| formula | symmetry | method | result |
|---|---|---|---|
| Cu3Ba2Ge5 | Ibam | r²SCAN | bulk resistivity times mean free path along the axis where the product is largest 42.9 ×10⁻¹⁶ Ω m² |
| Al2Th3 | P4/mbm | r²SCAN | bulk resistivity times mean free path along the axis where the product is largest 23.1 ×10⁻¹⁶ Ω m² |
| Au2Mg5Ge | Pbam | r²SCAN | bulk resistivity times mean free path along the axis where the product is largest 21.9 ×10⁻¹⁶ Ω m² |
| Co2Sr2Si2C | C2/m | r²SCAN | bulk resistivity times mean free path along the axis where the product is largest 54.2 ×10⁻¹⁶ Ω m² |
| CaAg3 | R-3m | r²SCAN | bulk resistivity times mean free path along the axis where the product is largest 17.8 ×10⁻¹⁶ Ω m² |
| Ga2CoLa8 | C2/m | r²SCAN | bulk resistivity times mean free path along the axis where the product is largest 42.4 ×10⁻¹⁶ Ω m²; spin polarization P of the electric current 10 % |
| Au4PdBa7 | Cm | r²SCAN | bulk resistivity times mean free path along the axis where the product is largest 53.2 ×10⁻¹⁶ Ω m² |
| Zr5Sb3Se | P63/mcm | r²SCAN | bulk resistivity times mean free path along the axis where the product is largest 25.7 ×10⁻¹⁶ Ω m² |
| ZrNbBi | I4/mmm | r²SCAN | bulk resistivity times mean free path along the axis where the product is largest 35.9 ×10⁻¹⁶ Ω m² |
| RuNiCa | Imma | r²SCAN | bulk resistivity times mean free path along the axis where the product is largest 20.2 ×10⁻¹⁶ Ω m²; spin polarization P of the electric current 28 % |
| Zn4Ag4Ba | I4/m | r²SCAN | bulk resistivity times mean free path along the axis where the product is largest 20.3 ×10⁻¹⁶ Ω m² |
| Ni3Ca2 | Immm | r²SCAN | bulk resistivity times mean free path along the axis where the product is largest 31.2 ×10⁻¹⁶ Ω m² |
| Sr2CaGa | P4/mmm | r²SCAN | bulk resistivity times mean free path along the axis where the product is largest 24.8 ×10⁻¹⁶ Ω m² |
| Bi4Zn3Ba2 | Cmce | r2SCAN+rVV10 | bulk resistivity times mean free path along the axis where the product is largest 131 ×10⁻¹⁶ Ω m² |
| GaSrGe | P3m1 | r²SCAN | bulk resistivity times mean free path along the axis where the product is largest 22.5 ×10⁻¹⁶ Ω m² |
| Ag3K4Br10 | I4/mmm | r2SCAN+rVV10 | bulk resistivity times mean free path along the axis where the product is largest 870 ×10⁻¹⁶ Ω m² |
| Y3Te2 | R-3m | r2SCAN+rVV10 | bulk resistivity times mean free path along the axis where the product is largest 51.0 ×10⁻¹⁶ Ω m² |
| Ti4Ru3Pt | Pmmm | r²SCAN | bulk resistivity times mean free path along the axis where the product is largest 16.8 ×10⁻¹⁶ Ω m² |
| Mg4Ca | Immm | r²SCAN | bulk resistivity times mean free path along the axis where the product is largest 16.9 ×10⁻¹⁶ Ω m² |
| Nb3SrSe6 | P63/mcm | r2SCAN+rVV10 | bulk resistivity times mean free path along the axis where the product is largest 107 ×10⁻¹⁶ Ω m² |
| Bi2Sr6NSe | P21/c | r2SCAN+rVV10 | bulk resistivity times mean free path along the axis where the product is largest 67.3 ×10⁻¹⁶ Ω m² |
| FeHfSc2 | Pnma | r²SCAN | bulk resistivity times mean free path along the axis where the product is largest 44.5 ×10⁻¹⁶ Ω m² |
| InNiMg | P21/m | r²SCAN | bulk resistivity times mean free path along the axis where the product is largest 21.2 ×10⁻¹⁶ Ω m² |
| Sc4RuIr2Sn | R-3m | r²SCAN | bulk resistivity times mean free path along the axis where the product is largest 22.8 ×10⁻¹⁶ Ω m² |